compound & space group & method & magnetisation μ0M in PBE [T] \\
\hline
Heusler Ni2MnGe & Fm-3m & DFT-PBE & 0.96 \\